## CuVO3 [Pnma]
r²SCAN+rVV10 results
magnetic moment: 0.00 μB per formula unit

## Si3O4N2H2 [I-42d]
r²SCAN+rVV10 results
magnetic moment: 0.00 μB per formula unit

## Ti4Hg2AlN2 [R3m]
r2SCAN meta-GGA results
magnetic moment: 0.00 μB per formula unit

## NiNa2CuO4 [P2/m]
DFT (PBEsol) results
remark: doubtful: two programs disagree under PBEsol
magnetic moment: 2.18 μB per formula unit

## MnBr2 [P-3m1]
MS2 results
remark: in its own antiferromagnetic order
magnetic moment: 0.00 μB per formula unit

## perovskite RbPdF3
r2SCAN meta-GGA results
magnetic moment: 0.00 μB per formula unit

## NaCrRhO4 [Imma]
r2SCAN meta-GGA results
magnetic moment: 0.00 μB per formula unit

## TiNi6Zn [P-6m2]
rev-vdW-DF2 results
magnetic moment: 0.47 μB per formula unit

## Ag11V4O16 [P1]
r²SCAN+U results
magnetic moment: 0.41 μB per formula unit

## LaCd2SbO6 [R3]
HSE06 hybrid DFT results
magnetic moment: 0.00 μB per formula unit

## TiMnFe4 [P-3m1]
r2SCAN meta-GGA results
magnetic moment: 11.66 μB per formula unit

## double perovskite Ba2MnWO6 [Fm-3m]
HSEsol results
remark: other calculations of this phase find no net moment
magnetic moment: 5.0 μB per formula unit

## V2S5 [C2/m]
DFT (PBEsol) results
magnetic moment: 0.00 μB per formula unit

## NbS2Cl2 [C2/m]
DFT (PBE) results
magnetic moment: 0.00 μB per formula unit

## pseudo-hollandite TlCr5Se8
PBE+D3 results
remark: D3 may have made this false; in its own antiferromagnetic order
magnetic moment: 0.00 μB per formula unit

## AuNiO2 [C2/c]
DFT (PBEsol) results
remark: another spin order may be lower
magnetic moment: 0.75 μB per formula unit

## Ba4RhSe [C2/m]
r²SCAN+rVV10 results
magnetic moment: 0.89 μB per formula unit

## AlB2-type HfB2 [P6/mmm]
r²SCAN+rVV10 results
magnetic moment: 0.00 μB per formula unit

## Zr4NiP [P4/mcc]
r2SCAN meta-GGA results
magnetic moment: 0.00 μB per formula unit

## Fe2As [Pbcm]
r2SCAN meta-GGA results
magnetic moment: 0.00 μB per formula unit

## Li3NbSe4 [P-43m]
r²SCAN+rVV10 results
magnetic moment: 0.00 μB per formula unit

## Na2Ti2OTe2 [I4/mmm]
r²SCAN+rVV10 results
magnetic moment: 0.00 μB per formula unit

## Sm2S3 [Pnma]
HSE06+D3 results
remark: 4f moments left out
magnetic moment: 0.00 μB per formula unit

## Sr2RuNbO6 [I4/m]
DFT (PBEsol) results
magnetic moment: 0.98 μB per formula unit

## Cu2Ge3As2Te2 [Cmc21]
r²SCAN+rVV10 results
magnetic moment: 0.00 μB per formula unit

## Sr3Ni8Sn4 [P63mc]
DFT (PBE) results
magnetic moment: 0.00 μB per formula unit

## Ni5OF8 [P-1]
r²SCAN+U results
magnetic moment: 0.00 μB per formula unit

## Rb2CaH4 [I4/mmm]
r2SCAN meta-GGA results
magnetic moment: 0.00 μB per formula unit

## Bi7O5F11 [C2]
r2SCAN meta-GGA results
magnetic moment: 0.00 μB per formula unit

## Sc2MnRh3 [P-3m1]
DFT (PBEsol) results
magnetic moment: 4.48 μB per formula unit

## Ra2PbTiO6 [P4mm]
r2SCAN meta-GGA results
magnetic moment: 0.00 μB per formula unit

## α-MnSe [Fm-3m]
r2SCAN meta-GGA results
remark: not the ground state
magnetic moment: 4.99 μB per formula unit